Simulation summary

stannite CuZn₂GaSe₄, hole transport / HSE06+SOC / highest power factor over relaxation time (300 K): 9.2 ×10¹⁰ W/(m K² s) / highest power factor over relaxation time (600 K): 33 ×10¹⁰ W/(m K² s) / highest power factor over relaxation time (900 K): 60 ×10¹⁰ W/(m K² s)
Y2Te5 (Cmcm) / r2SCAN+D4 / share of the heat-carrying phonons' scattering that is by four-phonon collisions at 300 K by the Boltzmann equation in r2SCAN: 11.0 % / free path beyond which half of the heat is carried at 300 K by the Boltzmann equation in r2SCAN: 8.6 nm
V₃W₂Ru (P4/mmm) / DFT-r2SCAN / colour CIELAB (L*): 82 / colour CIELAB (a*): -1 / colour CIELAB (b*): 2 / colour CIELAB (C*): 2
Ba₄InI₂Br (P2/m) / r2SCAN+rVV10 / electrons per atom (filled shells, I 5p): 5.7 / band centre from the Fermi level (filled shells, I 5p): -5.27 eV / electrons per atom (filled shells, Br 4p): 5.8 / band centre from the Fermi level (filled shells, Br 4p): -5.97 eV
TbRh2Ge2 (I4/mmm) / DFT-r2SCAN / shear modulus: 72.4 GPa / Young's modulus: 187 GPa
pentasodium aluminate (Pbca) / DFT-r2SCAN / energy above hull: 0.0 meV/atom / cohesive energy: 4.02 eV/atom / density: 2.59 g/cm³
aluminium thiophosphate (I222), T = 300 K / r2SCAN+rVV10 / cubic forces at classical thermal displacements percent of harmonic: 15 / four phonon percent of heat carrying phonons scattering: 26 / tunnelling percent of conductivity: 2
weissbergite (thallium antimony disulfide) / r2SCAN+rVV10 / mean Bader basin volume (Tl): 28.3 Å³ / mean Bader basin volume (Sb): 23.5 Å³ / mean Bader basin volume (S): 27.6 Å³